DFT results

We ran r2SCAN+rVV10 with HSE06 band edges on Nb on Hf's site in HfS2 (R-3m) (in the growth that favours it most) and found that its defect formation energy of the +1 charge state for EF at the valence band edge is -0.21 eV, its defect formation energy of the 0 charge state for EF at the valence band edge is 0.74 eV and its defect formation energy of the -1 charge state for EF at the valence band edge is 2.38 eV.
We ran r2SCAN with HSE06 band edges on an interstitial hydrogen atom in Be2Ge2AsP3 (C2) (in the growth limit that most favours this defect) and found that its defect formation energy of the +1 charge state for EF at the valence band edge is 1.18 eV and its defect formation energy of the -1 charge state for EF at the valence band edge is 3.40 eV.
When substitutional vanadium on the platinum site in BaPt2S3 (P4_12_12) (in the growth limit that most favours this defect) is calculated with r2SCAN with HSE06 band edges (remark: further charges may be stable), the defect formation energy of the +3 charge state for EF at the valence band edge is 0.91 eV, the defect formation energy of the +2 charge state for EF at the valence band edge is 0.65 eV, the defect formation energy of the +1 charge state for EF at the valence band edge is 0.92 eV, the defect formation energy of the 0 charge state for EF at the valence band edge is 1.59 eV and the defect formation energy of the -1 charge state for EF at the valence band edge is 3.43 eV.
We ran r2SCAN+rVV10 with HSE06 band edges on substitutional nitrogen on the selenium site in ordered CdTe0.25Se0.75 (R3m) (3a position (0, 0, 0.06), optimal growth conditions for forming this defect) and found that its defect formation energy of the 0 charge state for EF at the valence band edge is 3.13 eV and its defect formation energy of the -1 charge state for EF at the valence band edge is 3.21 eV.
When a strontium interstitial in Sr3AlSb3 (Cmce) (in the growth limit that most favours this defect) is calculated with r2SCAN+rVV10 with HSE06 band edges (remark: further charges may be stable), the defect formation energy of the +2 charge state for EF at the valence band edge is 1.72 eV and the defect formation energy of the +1 charge state for EF at the valence band edge is 2.58 eV.
We ran r2SCAN with HSE06 band edges on Fe on Mg's site in Mg2InPN4 (Pmn21) (in equilibrium with the phases into which the crystal would decompose) and found that its defect formation energy of the +1 charge state for EF at the valence band edge is -1.71 eV, its defect formation energy of the 0 charge state for EF at the valence band edge is 0.34 eV and its defect formation energy of the -1 charge state for EF at the valence band edge is 3.92 eV.
When interstitial Si in chalcopyrite ZnSiP2 (I-42d) (in the growth that favours it most) is calculated with r2SCAN with HSE06 band edges, the defect formation energy of the -2 charge state for EF at the valence band edge is 8.49 eV.
We ran r2SCAN+rVV10 with HSE06 band edges on substitutional aluminum on the germanium site in Cu2CdGeTe2Se2 (Fmm2) (in the growth limit that most favours this defect) and found that its defect formation energy of the 0 charge state for EF at the valence band edge is 0.84 eV and its defect formation energy of the -1 charge state for EF at the valence band edge is 0.87 eV.
When Mg vacancy in Mg6SnO8 (Fm-3m) (in the growth that favours it most) is calculated with r2SCAN with HSE06 band edges (remark: The perfect crystal gains by a distortion that a defect or a carrier set off in another calculation, so it is probably unstable at 0 K, and these numbers are for the undistorted form), the defect formation energy of the +2 charge state for EF at the valence band edge is 3.55 eV, the defect formation energy of the -1 charge state for EF at the valence band edge is 4.81 eV and the defect formation energy of the -2 charge state for EF at the valence band edge is 6.82 eV.
We ran r2SCAN+rVV10 with HSE06 band edges on interstitial H in SrBiS2F (P4/nmm) (in the growth that favours it most) (remark: By its imaginary polar vibration the perfect crystal would distort at 0 K, and these numbers are for the undistorted form) and found that its defect formation energy of the +1 charge state for EF at the valence band edge is -0.26 eV and its defect formation energy of the 0 charge state for EF at the valence band edge is 0.96 eV.
When an oxygen interstitial in Te2SO7 (Pmn2_1) (in the growth limit that most favours this defect) is calculated with r2SCAN+rVV10 with HSE06 band edges (remark: The perfect crystal gains by a distortion that a defect or a carrier set off in another calculation, so it is probably unstable at 0 K, and these numbers are for the undistorted form), the defect formation energy of the +1 charge state for EF at the valence band edge is 1.68 eV, the defect formation energy of the 0 charge state for EF at the valence band edge is 2.77 eV and the defect formation energy of the -2 charge state for EF at the valence band edge is 6.11 eV.
We ran r2SCAN with HSE06 band edges on K on Ba's site in Ba5Si2N6 (P212121) (site 4a at 0.17 0.74 0.23, in equilibrium with the phases into which the crystal would decompose) (remark: further charges may be stable) and found that its defect formation energy of the +1 charge state for EF at the valence band edge is 2.42 eV, its defect formation energy of the 0 charge state for EF at the valence band edge is 1.67 eV and its defect formation energy of the -1 charge state for EF at the valence band edge is 2.23 eV.
We ran r2SCAN+rVV10 with HSE06 band edges on substitutional arsenic on the sulfur site in HfP2S6 (Fdd2) (Wyckoff site 16b, x = 0.01, y = 0.23, z = 0.17, growth conditions minimizing the defect formation energy) and found that its defect formation energy of the +3 charge state for EF at the valence band edge is 0.42 eV, its defect formation energy of the +2 charge state for EF at the valence band edge is 0.41 eV, its defect formation energy of the +1 charge state for EF at the valence band edge is 0.81 eV, its defect formation energy of the 0 charge state for EF at the valence band edge is 1.66 eV and its defect formation energy of the -1 charge state for EF at the valence band edge is 3.43 eV.
We ran r2SCAN with HSE06 band edges on an interstitial zinc atom in magnesium monoxide (Fm-3m) (in the growth limit that most favours this defect) (remark: further charges may be stable) and found that its defect formation energy of the +1 charge state for EF at the valence band edge is 6.08 eV and its defect formation energy of the 0 charge state for EF at the valence band edge is 11.71 eV.
We ran r2SCAN with HSE06 band edges on a bismuth vacancy in β-bismuth orthoniobate (2i site, fractional coordinates 0.22, 0.17, 0.13, growth regime where this defect forms most readily) (remark: further charges may be stable) and found that its defect formation energy of the +3 charge state for EF at the valence band edge is 2.98 eV, its defect formation energy of the +2 charge state for EF at the valence band edge is 2.58 eV, its defect formation energy of the +1 charge state for EF at the valence band edge is 2.88 eV, its defect formation energy of the 0 charge state for EF at the valence band edge is 4.54 eV and its defect formation energy of the -3 charge state for EF at the valence band edge is 7.01 eV.
When substitutional nitrogen on the arsenic site in Sr3SnAs4 (Pnma) (Wyckoff 4c, x = 0.18, y = 0.25, z = 0.79, in the chemical potential limit that most favors the defect) is calculated with r2SCAN+rVV10 with HSE06 band edges, the defect formation energy of the 0 charge state for EF at the valence band edge is 1.57 eV.